DFT results

## Cd1 Pd2 Zr1 (Fm-3m)
PBEsol+DMFT results
Sommerfeld parameter γ: 6.424 mJ/(mol K²)

## Ni1 P1 S1 (Pca21)
PBEsol+DMFT results
Sommerfeld parameter γ: 6.522 mJ/(mol K²)

## CoNi2Cu2 (P-3m1), (0001) surface, 10.2 Å film
PBEsol+DMFT results
Sommerfeld parameter γ: 51.30 mJ/(mol K²)

## Co4 Ge4 Pt1 (I4/mmm)
PBEsol+DMFT results
Sommerfeld parameter γ: 32.778 mJ/(mol K²)

## BaMn3As3 (P63/m)
PBEsol+DMFT results
Sommerfeld parameter γ: 55.503 mJ/(mol K²)

## As1 Ga1 Ni5 (P4/mmm)
PBEsol+DMFT results
Sommerfeld parameter γ: 3.507 mJ/(mol K²)

## Co1 Ga1 Ni2 (P4/mmm)
PBEsol+DMFT results
Sommerfeld parameter γ: 45.84 mJ/(mol K²)

## FeCo2Al3 (P4/mmm), (110) surface, 8.0 Å film
PBEsol+DMFT results
Sommerfeld parameter γ: 40.596 mJ/(mol K²)

## Au1 Ni5 Sn6 (R-3), biaxially strained by -2.25% in the (0001) plane
PBEsol+DMFT results
Sommerfeld parameter γ: 15.47 mJ/(mol K²)

## N4 Nb2 Ta1 V1(11-20) slab (P3m1), thickness t = 4.3 Å
PBEsol+DMFT results
Sommerfeld parameter γ: 12.272 mJ/(mol K²)

## Ga2 Nb1 Zr3 (Fmm2)
PBEsol+DMFT results
Sommerfeld parameter γ: 12.558 mJ/(mol K²)

## Al3 Co2 Ga1 Hf4 Ir4 Ni2 (Fmm2)
PBEsol+DMFT results
Sommerfeld parameter γ: 48.80 mJ/(mol K²)

## Ni1 P1 Ta1 (Pnma)
PBEsol+DMFT results
Sommerfeld parameter γ: 0.861 mJ/(mol K²)

## C1 Fe1 Ga1 V1 (P-3m1)
PBEsol+DMFT results
Sommerfeld parameter γ: 26.992 mJ/(mol K²)

## Ru2 W1 Zn1 (P4/mmm)
PBEsol+DMFT results
Sommerfeld parameter γ: 5.264 mJ/(mol K²)

## Co1 Ga1 Ti2(110) slab (P4/mmm), thickness t = 3.9 Å
PBEsol+DMFT results
Sommerfeld parameter γ: 10.740 mJ/(mol K²)